Simulation summary

At the r²SCAN level, La3PtSn3 in C2/m shows a unit cell volume of 807.8 Å³ and a number of atoms in the cell of 28.
At the rVV10 level, ErHBr$_{2}$ in P6$_{3}$/mmc shows a volume of the unit cell of 176.5 Å³ and a number of atoms in the cell of 8.
At the PET-MAD-S 1.6 (machine-learned potential) level, GeSiN$_{2}$O in Cm shows a conventional cell volume of 128.7 Å³ and a number of formula units Z of 2.
At the r²SCAN level, AuZnIn$_{2}$ in Amm2 shows a conventional cell volume of 166.2 Å³ and a number of formula units Z of 2.
According to PET-MAD-S 1.6+D3(BJ) (machine-learned potential), Bi$_{4}$AsTe$_{4}$Cl in C2/m has a unit cell volume (Z = 2) of 652.6 Å³ and a volume per atom of 32.63 Å³.
At the r2SCAN+rVV10 level, HgOS in P2$_{1}$ shows a unit cell volume (24 atoms) of 457.0 Å³.
According to r2SCAN+rVV10, TaW$_{3}$Ir$_{2}$ in Cmmm has a unit-cell volume (Z = 2) of 186.4 Å³.
According to MACE-MPA-0 (machine-learned potential), NiAl in R-3m has a unit cell volume (hexagonal axes, Z = 3) of 74.73 Å³ and a volume per atom of 12.45 Å³.